DFT results

compound	symmetry	case	theory	remark	result
Ga4PAsSb2	Pmm2	-	rSCAN	-	calculated electronic band gap 0.3 eV
RbFeS$_2$	C2/c	at 300 K	r2SCAN+rVV10	-	median group velocity v$_g$ of the heat carriers in the direction of maximum thermal conductivity 2.1 km/s; median relaxation time τ of the heat carriers in the direction of maximum thermal conductivity 2.2 ps
Ba3Cr2WO9	P63/mmc	at 300 K	r2SCAN+U	-	κ$_{ph}$ ∥ a 6.2 W/m-K; lattice thermal conductivity along the b axis 6.2 W/m-K; lattice thermal conductivity along the c axis 7.1 W/m-K
(11-20) Lu$_3$AlO$_6$ surface	R-3	a half layer of O termination above Lu, from the bulk band edges	r2SCAN	-	surface electron affinity (EA) 0.6 eV
K$_4$Pd(PO$_4$)$_2$	C2/m	-	r2SCAN	-	electron density-of-states effective mass 16 m₀; electron effective density of states (Nc) at room temperature 1.6e+21 per cm³; CB1–CB2 separation 1.86 eV; effective mass (holes) 30 m₀; hole DOS effective mass 22 m₀; effective density of states for holes at room temperature 2.5e+21 per cm³
tetragonal SrGaAlSe4 (strontium gallium aluminum selenide)	P4/nbm, no. 125	-	r2SCAN	-	hole conductivity effective mass (directional harmonic mean) 0.736 m₀
YZr$_2$Cu	P4mm	-	r2SCAN	-	average atomic basin volume of yttrium from Bader analysis 19.4 Å3; average atomic basin volume of zirconium from Bader analysis 23.5 Å3; average atomic basin volume of copper from Bader analysis 22.3 Å3
(110) BeSiSb$_2$ surface	I-42d	Sb termination above BeSi	r2SCAN+rVV10	-	outward displacement of the outermost Sb atoms relative to the slab centre 0.10 Å
Ca$_2$Bi$_2$Se$_5$	P-3m1	substitutional La impurity at the Ca site	r2SCAN+rVV10 with HSE06 band edges	-	trap level E$_t$ − E$_v$ (+1/0) 1.44 eV; trap depth E$_c$ − E$_t$ (+1/0) 0.01 eV
CoSbO4	Cmmm	-	r2SCAN+U	-	V/N 10 A^3/atom
HfCuRhIn	F-43m	-	r2SCAN	-	electrical resistivity at 300 K 38 micro-ohm cm
SrClI	C2/m	-	PBEsol+D3(BJ)	doubtful	hole conductivity effective mass (directional harmonic mean) 1.300 m₀
C$_{12}$H$_5$Cl$_2$F$_4$Hg$_2$NO$_2$	P2$_1$	-	r2SCAN+rVV10	-	V/N 13 A^3/atom
Cr5SnSe8	Cm	-	r2SCAN	-	root-mean-square displacement of Cr along one axis at 0 K 0.044 Å; root-mean-square displacement of Sn along one axis at 0 K 0.064 Å; root-mean-square displacement of Se along one axis at 0 K 0.042 Å
CuPd(110) on a rock salt-structured ZrN(001) substrate	-	-	r2SCAN+rVV10	-	separation work 2.94 J m⁻²; work of adhesion (lesser of the work of separation and twice the metal surface energy) 2.94 J m⁻²; angle of contact 59.5 deg; interlayer distance at the interface 2.37 Å
Hf$_3$Ni$_2$Si$_4$	C2/m	-	r2SCAN	-	ρλ along the worst axis 31.1 ×10⁻¹⁶ Ω m²